crystal, space group, theory, CBM effective mass [m_e]
Ho2O6Rb3Tb, "C2/m, No. 12", r2SCAN, 0.58
Al2GaN3, P-3m1, LDA, 0.36